formula & symmetry & functional & result \\
\hline
tetragonal Nb$_{2}$Ni$_{2}$Ru & P4/mbm & DFT-r2SCAN & states at the Fermi level per eV per atom of its element (Nb 4d) 0.69; states at the Fermi level per eV per atom of its element (Ni 3d) 0.36; states at the Fermi level per eV per atom of its element (Ru 4d) 0.49 \\
tetragonal GaHfS & P4/nmm & DFT-r2SCAN & states at the Fermi level per eV per atom of its element (Ga 4s) 0.027; states at the Fermi level per eV per atom of its element (Ga 4p) 0.38; states at the Fermi level per eV per atom of its element (Hf 5d) 0.56; states at the Fermi level per eV per atom of its element (S 3p) 0.068 \\
orthorhombic TiRh$_{2}$Sn$_{2}$ & Pmmn & DFT-r2SCAN & states at the Fermi level per eV per atom of its element (Ti 3d) 0.65; states at the Fermi level per eV per atom of its element (Rh 4d) 0.37; states at the Fermi level per eV per atom of its element (Sn 5s) 0.032; states at the Fermi level per eV per atom of its element (Sn 5p) 0.19 \\
orthorhombic Hf$_{3}$Cu$_{4}$Si$_{4}$ & Immm & DFT-r2SCAN & states at the Fermi level per eV per atom of its element (Hf 5d) 0.96; states at the Fermi level per eV per atom of its element (Cu 3d) 0.097; states at the Fermi level per eV per atom of its element (Si 3p) 0.13 \\
tetragonal La$_{2}$YIr$_{4}$Ge$_{3}$ & P$\bar{4}$m2 & DFT-r2SCAN & states at the Fermi level per eV per atom of its element (La 5d) 0.54; states at the Fermi level per eV per atom of its element (La 4f) 0.074; states at the Fermi level per eV per atom of its element (Y 4d) 0.52; states at the Fermi level per eV per atom of its element (Ir 5d) 0.33; states at the Fermi level per eV per atom of its element (Ge 4s) 0.032; states at the Fermi level per eV per atom of its element (Ge 4p) 0.32 \\
cubic Dy$_{4}$CrGa$_{12}$ & Im$\bar{3}$m & DFT-r2SCAN & states at the Fermi level per eV per atom of its element (Dy 5d) 0.37; states at the Fermi level per eV per atom of its element (Cr 3d) 0.64; states at the Fermi level per eV per atom of its element (Ga 4s) 0.045; states at the Fermi level per eV per atom of its element (Ga 4p) 0.20 \\
hexagonal In$_{5}$Ga$_{5}$Bi & P$\bar{6}$m2 & DFT-r2SCAN & states at the Fermi level per eV per atom of its element (In 5s) 0.083; states at the Fermi level per eV per atom of its element (In 5p) 0.17; states at the Fermi level per eV per atom of its element (Ga 4s) 0.063; states at the Fermi level per eV per atom of its element (Ga 4p) 0.21; states at the Fermi level per eV per atom of its element (Bi 6s) 0.036; states at the Fermi level per eV per atom of its element (Bi 6p) 0.30 \\
hexagonal SrCuGa & P$\bar{6}$2m & DFT-r2SCAN & states at the Fermi level per eV per atom of its element (Sr 4d) 0.59; states at the Fermi level per eV per atom of its element (Cu 3d) 0.094; states at the Fermi level per eV per atom of its element (Ga 4s) 0.043; states at the Fermi level per eV per atom of its element (Ga 4p) 0.57 \\
tetragonal Sc$_{3}$ZrZn$_{4}$ & P4/mmm & DFT-r2SCAN & states at the Fermi level per eV per atom of its element (Sc 3d) 1.14; states at the Fermi level per eV per atom of its element (Zr 4d) 1.13; states at the Fermi level per eV per atom of its element (Zn 3d) 0.018 \\
monoclinic Ni$_{5}$Zn & C2/m & DFT-r2SCAN & states at the Fermi level per eV per atom of its element (Ni 3d) 1.03; states at the Fermi level per eV per atom of its element (Zn 3d) 0.014 \\
tetragonal YAu$_{4}$ & I4/m & DFT-r2SCAN & states at the Fermi level per eV per atom of its element (Y 4d) 0.60; states at the Fermi level per eV per atom of its element (Au 5d) 0.051 \\
monoclinic La$_{6}$SnAs$_{2}$Se$_{3}$ & C2/m & r2SCAN+rVV10 & states at the Fermi level per eV per atom of its element (Se 4p) 0.054 \\
SrMgAuZn2 & Imm2 & DFT-r2SCAN & states at the Fermi level per eV per atom of its element (Sr 4d) 0.89; states at the Fermi level per eV per atom of its element (Au 5d) 0.055; states at the Fermi level per eV per atom of its element (Zn 3d) 0.006 \\
orthorhombic Sc$_{2}$HfCu$_{4}$Ge$_{4}$ & Immm & DFT-r2SCAN & states at the Fermi level per eV per atom of its element (Sc 3d) 0.44; states at the Fermi level per eV per atom of its element (Hf 5d) 0.66; states at the Fermi level per eV per atom of its element (Cu 3d) 0.072; states at the Fermi level per eV per atom of its element (Ge 4s) 0.013; states at the Fermi level per eV per atom of its element (Ge 4p) 0.16 \\
LaPdAgSn2 & I-4m2 & DFT-r2SCAN & states at the Fermi level per eV per atom of its element (La 5d) 0.63; states at the Fermi level per eV per atom of its element (La 4f) 0.097; states at the Fermi level per eV per atom of its element (Pd 4d) 0.22; states at the Fermi level per eV per atom of its element (Ag 4d) 0.060; states at the Fermi level per eV per atom of its element (Sn 5s) 0.042; states at the Fermi level per eV per atom of its element (Sn 5p) 0.33 \\
Sc₆IrBi₂ & P-62m & DFT-r2SCAN & states at the Fermi level per eV per atom of its element (Sc 3d) 0.73; states at the Fermi level per eV per atom of its element (Ir 5d) 0.26; states at the Fermi level per eV per atom of its element (Bi 6s) 0.005; states at the Fermi level per eV per atom of its element (Bi 6p) 0.056 \\
Ta2GeC & P63/mmc & DFT-r2SCAN & states at the Fermi level per eV per atom of its element (Ta 5d) 0.38; states at the Fermi level per eV per atom of its element (Ge 4s) 0.023; states at the Fermi level per eV per atom of its element (Ge 4p) 0.24; states at the Fermi level per eV per atom of its element (C 2p) 0.083 \\
orthorhombic SrIrCu$_{3}$ & Cmcm & DFT-r2SCAN & states at the Fermi level per eV per atom of its element (Sr 4d) 0.39; states at the Fermi level per eV per atom of its element (Ir 5d) 0.66; states at the Fermi level per eV per atom of its element (Cu 3d) 0.11 \\
tetragonal WFe$_{2}$Pt & P4/mmm & DFT-r2SCAN & states at the Fermi level per eV per atom of its element (W 5d) 0.86; states at the Fermi level per eV per atom of its element (Fe 3d) 0.55; states at the Fermi level per eV per atom of its element (Pt 5d) 0.33 \\
CaAu6Zn3 & P1 & DFT-r2SCAN & states at the Fermi level per eV per atom of its element (Ca 3d) 0.56; states at the Fermi level per eV per atom of its element (Au 5d) 0.11; states at the Fermi level per eV per atom of its element (Zn 3d) 0.006 \\
Ti4ZnC2Bi & P-6m2 & DFT-r2SCAN & states at the Fermi level per eV per atom of its element (Ti 3d) 0.83; states at the Fermi level per eV per atom of its element (Zn 3d) 0.015; states at the Fermi level per eV per atom of its element (C 2p) 0.066; states at the Fermi level per eV per atom of its element (Bi 6s) 0.047; states at the Fermi level per eV per atom of its element (Bi 6p) 0.34 \\